| crystal | symmetry | functional | result |
|---|---|---|---|
| NaAg₂AcCl₆ | No. 146 | r2SCAN+rVV10 | effective mass of holes in the a–b plane 1.9 m₀; hole effective mass along the c axis 1.2 m₀ |
| SrAs | No. 61 | r2SCAN+rVV10 | b-axis hole effective mass 0.40 m₀; effective mass of holes in the a direction 2.1 m₀; hole effective mass along the c axis 3.5 m₀ |
| Ag2SeO3 | P21/c | r2SCAN meta-GGA | hole mass 3° off the a-axis 2.2 m₀; b-axis hole effective mass 4.9 m₀; hole mass 3° off the ab-plane normal 8.5 m₀ |
| Li₂SrSiO₄ | No. 152 | r2SCAN meta-GGA | effective mass of holes in the a–b plane 7.8 m₀; hole effective mass along the c axis 4.8 m₀ |
| Na₂LaBiO₄ | No. 10 | r2SCAN meta-GGA | effective mass of holes at 6° to the c-axis 0.56 m₀; b-axis hole effective mass 2.2 m₀; hole effective mass at 6° from the a* axis 5.3 m₀ |
| γ-NaAsSe₂ | - | r2SCAN+rVV10 | effective mass of holes at 19° to the c-axis 1.7 m₀; b-axis hole effective mass 3.0 m₀; hole effective mass at 19° from the a* axis 3.7 m₀ |
| CoPd₃O₆ | No. 65 | r2SCAN+U | hole effective mass along the c axis 0.53 m₀; effective mass of holes in the a direction 6.3 m₀; b-axis hole effective mass 24 m₀ |
| KCuHfS₃ | No. 63 | r2SCAN meta-GGA | effective mass of holes in the a direction 0.32 m₀; hole effective mass along the c axis 0.92 m₀; b-axis hole effective mass 24 m₀ |
| Sb3O(PO4)3 | P21/m | r2SCAN meta-GGA | b-axis hole effective mass 0.95 m₀; effective mass of holes in the a direction 5.5 m₀ |
| C₁₂H₈Br₂CoN₄ | No. 2 | r2SCAN+rVV10 | effective mass of holes in the a direction 0.71 m₀ |
| RbKCoBr₄ | No. 11 | r2SCAN+U+rVV10 | b-axis hole effective mass 4.2 m₀; hole effective mass at 7° from the a* axis 7.6 m₀; effective mass of holes at 7° to the c-axis 12 m₀ |
| Yb(OH)₂Cl | No. 11 | r2SCAN+rVV10 | hole mass 9° off the a-axis 1.0 m₀; hole mass 9° off the ab-plane normal 4.4 m₀; b-axis hole effective mass 4.9 m₀ |
| NdDyS3 | Pnma | r2SCAN meta-GGA | effective mass of holes in the a direction 0.79 m₀; b-axis hole effective mass 1.0 m₀; hole effective mass along the c axis 1.1 m₀ |
| GdAt2Cl | C2/m | r2SCAN+rVV10 | m*_h (2° off [101]) 0.50 m₀; b-axis hole effective mass 1.8 m₀; m*_h (3° off [101̄]) 2.0 m₀ |
| MgZnGeO₄ | No. 91 | r2SCAN meta-GGA | effective mass of holes in the a–b plane 1.6 m₀; hole effective mass along the c axis 31 m₀ |
| NiCoGeO4 | Imma | r2SCAN+U | effective mass of holes in the a direction 5.1 m₀; hole effective mass along the c axis 5.9 m₀; b-axis hole effective mass 15 m₀ |
| C₉H₇BrN₂O₄ | No. 4 | r2SCAN+rVV10 | effective mass of holes in the a direction 2.3 m₀; b-axis hole effective mass 3.7 m₀ |
| Rb₃CmF₈ | No. 139 | r2SCAN meta-GGA | effective mass of holes in the a–b plane 10 m₀; hole effective mass along the c axis 18 m₀ |
| ZnUO4 | Cmmm | r2SCAN meta-GGA | effective mass of holes in the a direction 2.1 m₀; hole effective mass along the c axis 2.7 m₀; b-axis hole effective mass 4.9 m₀ |
| KTl₂NpF₈ | No. 119 | r2SCAN meta-GGA | effective mass of holes in the a–b plane 3.9 m₀; hole effective mass along the c axis 4.7 m₀ |
| Sr₂MgSe₃ | No. 62 | r2SCAN+rVV10 | hole effective mass along the c axis 0.50 m₀; effective mass of holes in the a direction 1.3 m₀; b-axis hole effective mass 2.3 m₀ |
| Na3Np2TaN6 | C2/m | r2SCAN meta-GGA | b-axis hole effective mass 1.8 m₀; effective mass of holes in the a direction 4.0 m₀ |
| NaTlWS₄ | No. 11 | r2SCAN+rVV10 | b-axis hole effective mass 0.59 m₀; hole effective mass perpendicular to the bc plane 3.7 m₀; hole effective mass along the c axis 12 m₀ |
| C11H17NO4 | Cc | r2SCAN+rVV10 | hole effective mass perpendicular to the bc plane 3.1 m₀; hole effective mass along the c axis 19 m₀; b-axis hole effective mass 42 m₀ |